Calculated properties

Compound  Symmetry  Theory  Momentum relaxation time τ_m for holes [fs]  Hole mobility along the highest-mobility axis (full matrix elements) [cm²/Vs]  Magnitude of the thermoelectric power α for hole doping of 10¹⁸ cm⁻³ within that model [uV/K]  Hole density-of-states effective mass (HSE06 bands) [m_0]  Hole weighted mobility μ_w (mobility × DOS mass^(3/2)) [cm²/Vs]
AgCdInS3  Cm  PBEsol, with HSE06's band energies  13  72  550  2.59  120